Simulation summary

AgCuHgGeS4 [I-4], electrons | r²SCAN+SOC (remark: The undoped crystal's own electrons and holes change the coefficient by 10 μV/K or more up to 10¹⁸ per cm³ at 600 K and up to 10¹⁹ at 900 K, and the second set's often at heavier doping and lower temperature too. Those values hang on the gap, and on giving electrons and holes the same relaxation time. r2SCAN usually makes a gap too narrow. HSE06 gives these bands a gap of 1.03 eV) | S at carrier concentration 1e+18 cm⁻³ and T = 600 K -184 μV/K | S at carrier concentration 1e+19 cm⁻³ and T = 600 K -132 μV/K | S at carrier concentration 1e+20 cm⁻³ and T = 600 K -61 μV/K
Ge2 Mn1 Ni3 [P2$_{1}$/m, No. 11] | DFT (r2SCAN) | bulk elastic modulus 143 GPa
Sc3 Y4 [R$\bar{3}$, No. 148] | DFT (r2SCAN) | resistivity–mean free path product along the worst axis 37.8 ×10⁻¹⁶ Ω m² | transport spin polarization 12 %
Hg3Se2F2 [I213] | DFT (r2SCAN) | Hg–Se nearest-neighbor distance 2.51 Å | Hg–F nearest-neighbor distance 2.58 Å
Li1 Na4 Pa3 Se8 [R$\bar{3}$m, No. 166] | r²SCAN+rVV10 | resistivity–mean free path product along the worst axis 210 ×10⁻¹⁶ Ω m² | transport spin polarization 100 %
amorphous AlN, interstitial Co, mean over sites, Fermi level at the valence band's top, against fcc Co | DFT (r2SCAN) (remark: the same calculation in HSE06 failed its lab check in oxides; a learned potential made the glass) | defect formation energy (q = +3) 1.05 eV | defect formation energy (q = +2) 0.61 eV | defect formation energy (q = +1) 1.10 eV | defect formation energy (q = 0) 3.11 eV
Ge23 O48 Sb1 [C2, No. 5] | r²SCANh | theoretical density 4.30 g cm⁻³
Al1 Ba2 Sc1 Se5 [Cmc2$_{1}$, No. 36], T/K = 600 | r²SCAN+rVV10 | frequency at 50% cumulative lattice thermal conductivity 38 cm-1 | frequency at 90% cumulative lattice thermal conductivity 121 cm-1
Br1 Cl2 Rb3 [P$\bar{3}$m1, No. 164] | GW (G0W0 from PBE) | calculated electronic band gap 7.2 eV
Ag8 La1 Se6 [R$\bar{3}$, No. 148] | DFT (r2SCAN) | EFG tensor eigenvalue V$_{zz}$ for La 1.70 ×10²¹ V/m² | η of the EFG at La 0.00 | magnitude of the La quadrupole coupling constant 8.47 MHz | highest NQR transition frequency for La 1.82 MHz | EFG tensor eigenvalue V$_{zz}$ for Se -11.0 ×10²¹ V/m² | η of the EFG at Se 0.69
film of LaSi on CdSe(0001) | r²SCAN with HSE06 band edges (remark: this method failed a lab check: a barrier's change between two contacts on one III–V crystal; this method failed a lab check: a barrier's change between two nitrides or other such compounds on Si or Ge) | n-type SBH -0.27 eV | p-type SBH 1.69 eV
ScMg2In [P4/mmm] | DFT (r2SCAN) | wavelength of the dip in R(λ) 460 nm | R$_{min}$ at the reflectivity dip 44 %
PtF4 [Fdd2], Mn on Pt's site | r²SCAN with HSE06 band edges | emission bandwidth at 300 K for hole capture by a center of charge -1 0.44 eV
Pd8 Sc3 Sn4 Y1 [R$\bar{3}$m, No. 166] | DFT (r2SCAN) | modulus of elasticity in shear 35.6 GPa | elastic modulus 97.4 GPa | negative ratio of transverse to axial strain 0.37 | theoretical density 8.93 g cm⁻³ | bulk modulus B 123 GPa | universal elastic anisotropy index 1.6
Ba1 O12 Sr3 Zr4 [Pm, No. 6] | DFT (r2SCAN) | average on-site harmonic force constant for barium 126 N/m | average on-site harmonic force constant for strontium 94 N/m | average on-site harmonic force constant for zirconium 350 N/m | average on-site harmonic force constant for oxygen 162 N/m
FeNi2Ge3 [Pnma], double counting: fixed, bands: r2scan, kelvin: 600 | r²SCAN+DMFT at 600 K with a fixed double counting, paramagnetic | E$_{g}$ (DMFT, paramagnetic) 0.0 eV | maximum single-axis long-lived local moment of the paramagnetic phase from DMFT 0.78 Bohr magnetons | max. local √⟨m_z²⟩ (DMFT) 1.86 Bohr magnetons
Li1 S4 Y3 [Pm$\bar{3}$m, No. 221] | DFT (r2SCAN) | interband contribution to ε$_{2}$ at 0.5 eV 0.22 | interband contribution to ε$_{2}$ at 0.75 eV 0.14 | interband contribution to ε$_{2}$ at 1 eV 0.15 | interband contribution to ε$_{2}$ at 1.25 eV 0.28 | interband contribution to ε$_{2}$ at 1.5 eV 2.3 | interband contribution to ε$_{2}$ at 2 eV 1.4
K3HCl2 [P-3m1] | r²SCAN+rVV10 | in-plane (ab) hole effective mass 4.1 m_e
Ir1 Li1 S2 [R$\bar{3}$m, No. 166] | WC | calculated minimum direct band gap 1.083 eV
orpiment (arsenious sulfide), Cl dopant on a S site (ClS), site 4e, (x, y, z) = (0.06, 0.71, 0.12), μ limit with the lowest defect E$_{form}$ | r²SCAN+rVV10 with HSE06 band edges | midgap formation energy 0.97 eV
Pb4LaSb3O13 [R3m] | DFT (r2SCAN) | lanthanum 4f occupation number per atom 0.2 | occupied La 4f band centre relative to the VBM -1.66 eV | antimony 5s occupation number per atom 0.7 | occupied Sb 5s band centre relative to the VBM -8.17 eV | antimony 5p occupation number per atom 1.1 | occupied Sb 5p band centre relative to the VBM -4.70 eV
niobium iron antimonide (NbFeSb) [F$\bar{4}$3m, No. 216] | DFT (r2SCAN) | heat of formation -0.3 eV/atom
CaF$_{2}$(110) grown on LuNiSb(110) | r²SCAN+rVV10 with HSE06 band edges | E$_{v}$(film) - E$_{v}$(substrate) -7.63 eV | E$_{c}$(film) - E$_{c}$(substrate) 1.52 eV
Nb4 Sn1 Ta3 [P4/mmm, No. 123] | DFT (r2SCAN) | interband contribution to ε$_{2}$ at 0.5 eV 75 | interband contribution to ε$_{2}$ at 0.75 eV 50 | interband contribution to ε$_{2}$ at 1 eV 52 | interband contribution to ε$_{2}$ at 1.25 eV 41 | interband contribution to ε$_{2}$ at 1.5 eV 32 | interband contribution to ε$_{2}$ at 2 eV 19